compound, space group, functional, density of states within about 0.4 eV of the Fermi energy [states/eV per atom]
IrInO4, P2/c, LDA (VWN), 0.714